Computed values

compound & symmetry & functional & result \\
\hline
Sn2GeSe6 & R-3, #148 & LDA & unit-cell volume (hexagonal axes, 27 atoms) 637.1 Å³ \\
Mo2CuAl5 & P4/mmm, #123 & r²SCAN & unit-cell volume 115.9 Å³; number of formula units Z 1 \\
TiGeO4 & I-4m2, #119 & PET-OMAD-S (machine-learned potential) & unit-cell volume (12 atoms) 132.5 Å³; volume per atom 11.04 Å³ \\
rock-salt InP & Fm-3m & MS2 & unit-cell volume (8 atoms) 164.1 Å³ \\
GeSi2O6 & C222, #21 & rigid-ion Morse (force field) & unit-cell volume (Z = 2) 268.0 Å³ \\
SrCuGaN2 & P3m1, #156 & r²SCAN & unit-cell volume 66.75 Å³; number of atoms in the cell 5 \\
Ba4MgCdSn2 & R-3m, #166 & r²SCAN & unit-cell volume (hexagonal axes) 923.7 Å³; number of formula units Z 3 \\
pyrite-type palladium pernitride & Pa-3, #205 & GGA-PBEsol & unit-cell volume (12 atoms) 115.4 Å³ \\
LiSrAl2N3 & C2/m, #12 & HSE & unit-cell volume 337.7 Å³; number of formula units Z 4 \\
Rb2HgBeF6 & Fm-3m, #225 & PBE0 & unit-cell volume 561.6 Å³; number of formula units Z 4 \\
Sn3SiGeC3 & R3m, #160 & PET-OMat-S (machine-learned potential) & unit-cell volume (hexagonal axes, Z = 3) 418.9 Å³ \\
ScZrPt2 & Amm2, #38 & r²SCAN & unit-cell volume 150.7 Å³; number of formula units Z 2 \\
Ta4Nb2C2N & P1, #1 & MACE-MPA-0 (machine-learned potential) & unit-cell volume (9 atoms) 125.1 Å³ \\
Li2TaNbO6 & Amm2, #38 & PET-OMat-S (machine-learned potential) & unit-cell volume (20 atoms) 287.9 Å³; volume per atom 14.40 Å³ \\
CsNa2 & P63/mmc & GGA-PBEsol & unit-cell volume (Z = 4) 627.3 Å³; volume per atom 52.27 Å³ \\
CuSe3Br & Pmna, #53 & r2SCAN+D4 & unit-cell volume (20 atoms) 506.2 Å³; volume per atom 25.31 Å³ \\
Al2Ti3N4 & P-3m1, #164 & r²SCAN & unit-cell volume 90.54 Å³; number of formula units Z 1 \\
rock-salt silver chloride & - & PET-OMAD-S (machine-learned potential) & unit-cell volume (8 atoms) 161.5 Å³ \\
Ge2SiN4 & Imma, #74 & GGA-PBEsol & unit-cell volume (Z = 4) 262.4 Å³; volume per atom 9.370 Å³ \\
TiTaNbRu3 & Amm2, #38 & PET-OMAD-S (machine-learned potential) & unit-cell volume (Z = 2) 180.3 Å³ \\
beryllium oxide & P6_3/m, #176 & PET-OMAD-S (machine-learned potential) & unit-cell volume (Z = 6) 97.78 Å³ \\
Nb6TiPt & Pm-3 & HSE & unit-cell volume 139.4 Å³; number of formula units Z 1 \\
NaHfTaWO8 & I-4 & r²SCAN & unit-cell volume 274.8 Å³; number of formula units Z 2; volume per atom 11.45 Å³ \\
TaNi2Cu & P4/mmm, #123 & GGA-PBEsol & unit-cell volume 49.89 Å³; number of atoms in the cell 4 \\